With GFN1-xTB (tight binding), we obtain for WMoSe₄ (space group P6̄m2, hexagonal) (remark: doubtful: it relaxed to a cell whose proportions differ from the given one's by over 8%) a unit cell volume of 116.1 Å³ and a number of formula units Z of 1.